Calculated properties

- PaOSI in R3m: r2SCAN+rVV10 nearest neighbours (Pa–O) 2.24 Å, nearest neighbours (Pa–S) 2.76 Å, nearest neighbours (O–I) 3.17 Å
- La2S3 in Ia-3: r2SCAN+rVV10 energy above hull 73 meV/atom, cohesive energy 6.00 eV/atom, density 4.13 g/cm³; vs observed: La2S3 (phase not stated): cohesive energy 683.6 kcal/mol, density 4.93 g/cm³
- orthorhombic Cs₂Pt₃US₆ in Fmmm: r2SCAN+rVV10 shear modulus 16.5 GPa, Young's modulus 42.6 GPa, Poisson ratio 0.29, density 6.83 g/cm³, hydrostatic bulk modulus 31.0 GPa, universal anisotropy index 0.69
- Mn₃Cr₂Si₃O₁₂ garnet: r2SCAN+U nearest neighbours (Si–O) 1.64 Å, nearest neighbours (Cr–O) 1.98 Å, nearest neighbours (Mn–O) 2.28 Å
- Ba2MgS2Br2 in I4/mmm: hybrid DFT (HSE06) calculated band gap 3.41 eV
- L11 PtCu in R3̄m, neutral V_Cu center, Cu-rich: DFT (r2SCAN) unrelaxed formation energy 1.06 eV, change of net moment 0.0 μB
- orthorhombic NiSnSe in Pca2₁: DFT (r2SCAN) field gradient Vzz (Se) 2.35 ×10²¹ V/m², field gradient's asymmetry (Se) 0.29
- tetragonal Mg₂TiCo₅B₂ in P4/mbm: DFT (r2SCAN) mean interband ε2 from 800 to 2500 nm 28
- cubic ScTiCuGa in F4̄3m: DFT (r2SCAN) states at the Fermi level 0.30 per eV per atom
- hexagonal Ti₆PtAs₂ in P6̄2m: DFT (r2SCAN) formation energy -0.85 eV/atom
- trigonal molybdenum sulfide selenide (MoSeS) in P3̄m1, Tm_Mo center: r2SCAN+rVV10 with HSE06 band edges (remark: further charges may be stable) zero phonon line (electron capture at charge 0) 1.02 eV, relaxation energy (electron capture at charge 0) 0.06 eV, emission peak if radiative (electron capture at charge 0) 0.96 eV, emission width at 300 K (electron capture at charge 0) 0.13 eV
- hexagonal YCo₃GeB in P6/mmm: DFT (r2SCAN) shear modulus 109 GPa, Young's modulus 272 GPa, Poisson ratio 0.25, density 7.77 g/cm³, hydrostatic bulk modulus 181 GPa